compound  space group  method  result
Rb₄SrMn₃F₁₂  Im3̄m  r2SCAN+U  mean Bader basin volume (Rb) 24.9 Å³; mean Bader basin volume (Sr) 15.5 Å³; mean Bader basin volume (Mn) 9.9 Å³; mean Bader basin volume (F) 15.6 Å³
AgZn₃Ga₃  P6₃/m  r²SCAN  mean Bader basin volume (Ag) 18.1 Å³; mean Bader basin volume (Zn) 14.8 Å³; mean Bader basin volume (Ga) 17.5 Å³
MnFe2Ga3  Cmmm  r²SCAN  mean Bader basin volume (Mn) 11.9 Å³; mean Bader basin volume (Fe) 12.4 Å³; mean Bader basin volume (Ga) 14.2 Å³
MnAu3Ga  Cmcm  r²SCAN  mean Bader basin volume (Mn) 11.1 Å³; mean Bader basin volume (Au) 19.8 Å³; mean Bader basin volume (Ga) 12.9 Å³
Ti₆FeP₂  P6̄2m  r²SCAN  mean Bader basin volume (Ti) 11.4 Å³; mean Bader basin volume (Fe) 20.6 Å³; mean Bader basin volume (P) 21.6 Å³
Ba₂Pd₂Ga  R3̄m  r2SCAN+rVV10  mean Bader basin volume (Ba) 46.4 Å³; mean Bader basin volume (Pd) 24.1 Å³; mean Bader basin volume (Ga) 18.2 Å³
LiTl₃Pa₂Se₆  C2/m  r2SCAN+rVV10  mean Bader basin volume (Li) 4.3 Å³; mean Bader basin volume (Tl) 30.8 Å³; mean Bader basin volume (Pa) 21.7 Å³; mean Bader basin volume (Se) 34.4 Å³
Rb₃NaMo₂O₈  P3̄m1  r²SCAN  mean Bader basin volume (Rb) 25.4 Å³; mean Bader basin volume (Na) 8.6 Å³; mean Bader basin volume (Mo) 11.1 Å³; mean Bader basin volume (O) 18.7 Å³
KBC₃F₅  P2₁/c  r²SCAN  mean Bader basin volume (K) 20.1 Å³; mean Bader basin volume (B) 1.3 Å³; mean Bader basin volume (C) 9.3 Å³; mean Bader basin volume (F) 15.0 Å³
Mg2InSn2  P4/mbm  r²SCAN  mean Bader basin volume (Mg) 7.7 Å³; mean Bader basin volume (In) 28.9 Å³; mean Bader basin volume (Sn) 40.0 Å³
Cu₂AgZn₈  C2/m  r²SCAN  mean Bader basin volume (Cu) 13.1 Å³; mean Bader basin volume (Ag) 17.6 Å³; mean Bader basin volume (Zn) 13.3 Å³
Zr₂TiPd₄As₄  Pm  r²SCAN  mean Bader basin volume (Zr) 13.9 Å³; mean Bader basin volume (Ti) 10.8 Å³; mean Bader basin volume (Pd) 18.1 Å³; mean Bader basin volume (As) 20.8 Å³
K₂PO₄  P2₁/c  r²SCAN  mean Bader basin volume (K) 19.2 Å³; mean Bader basin volume (P) 3.0 Å³; mean Bader basin volume (O) 16.8 Å³
PtCuAg  I4mm  r²SCAN  mean Bader basin volume (Pt) 17.5 Å³; mean Bader basin volume (Cu) 11.0 Å³; mean Bader basin volume (Ag) 15.3 Å³
CaMg₄Cu₂  Cmmm  r²SCAN  mean Bader basin volume (Ca) 15.5 Å³; mean Bader basin volume (Mg) 13.7 Å³; mean Bader basin volume (Cu) 38.6 Å³
Ca4Rh  Pm-3m  r²SCAN  mean Bader basin volume (Ca) 25.6 Å³; mean Bader basin volume (Rh) 72.0 Å³
Sr₂YbCu₂O₄Cl₂  I4/mmm  r2SCAN+U  mean Bader basin volume (Sr) 16.7 Å³; mean Bader basin volume (Yb) 12.5 Å³; mean Bader basin volume (Cu) 10.4 Å³; mean Bader basin volume (O) 12.0 Å³; mean Bader basin volume (Cl) 27.7 Å³
PbGaO2Cl  P21/m  r2SCAN+rVV10  mean Bader basin volume (Pb) 24.8 Å³; mean Bader basin volume (Ga) 8.7 Å³; mean Bader basin volume (O) 14.0 Å³; mean Bader basin volume (Cl) 30.5 Å³
Mg3In2Bi  P4/mmm  r²SCAN  mean Bader basin volume (Mg) 8.8 Å³; mean Bader basin volume (In) 39.0 Å³; mean Bader basin volume (Bi) 40.6 Å³
ordered Ga₀.₇₅Al₀.₂₅N  Pm  r²SCAN  mean Bader basin volume (Ga) 9.1 Å³; mean Bader basin volume (Al) 3.9 Å³; mean Bader basin volume (N) 14.4 Å³
Gd₃N₂S  P3̄m1  r²SCAN  mean Bader basin volume (Gd) 16.0 Å³; mean Bader basin volume (N) 16.0 Å³; mean Bader basin volume (S) 24.2 Å³
BaTh(PO4)2  C2  r²SCAN  mean Bader basin volume (Ba) 24.8 Å³; mean Bader basin volume (Th) 17.3 Å³; mean Bader basin volume (P) 2.8 Å³; mean Bader basin volume (O) 15.9 Å³
LaGaAl  C2/m  r²SCAN  mean Bader basin volume (La) 24.3 Å³; mean Bader basin volume (Ga) 28.1 Å³; mean Bader basin volume (Al) 17.7 Å³
C₁₆H₁₃BrO₂S  P1̄  r2SCAN+rVV10  mean Bader basin volume (C) 10.4 Å³; mean Bader basin volume (H) 6.3 Å³; mean Bader basin volume (O) 16.1 Å³; mean Bader basin volume (S) 16.4 Å³; mean Bader basin volume (Br) 33.2 Å³